Simulation summary

According to GGA-PBE, cubic Br6Rb2Te has a volume of the unit cell (Z = 4) of 1369 Å³.
At the r²SCAN level, Li23Mg6N16V3 (space group I-43m) shows a unit cell volume of 947.5 Å³ and a number of formula units Z of 2.
At the r²SCAN level, Fe5Pd (space group Cmme) shows a unit cell volume (24 atoms) of 299.5 Å³.
According to r²SCAN, NaSSbSe (space group Cc) has a volume of the unit cell of 434.9 Å³, a number of atoms in the cell of 16 and a volume per atom of 27.18 Å³.
According to GGA-PBEsol, Ga3AsSb2 (space group Imm2) has a volume of the unit cell of 319.6 Å³ and a number of formula units Z of 2.
At the r2SCAN+rVV10 level, triclinic MoO4Zn shows a volume of the conventional unit cell of 509.0 Å³ and a number of formula units Z of 6.
At the PET-MAD-S 1.6 (machine-learned potential) level, CrB-type CaSi shows a unit cell volume of 190.2 Å³ and a number of atoms in the cell of 8.
According to r²SCAN, GaO3Ti (space group P-31m) has a cell volume V of 133.9 Å³ and a number of formula units Z of 2.